Computed values

Pt on an AlGaN2(000-1) substrate by r²SCAN -> interface energy 0.42 J/m²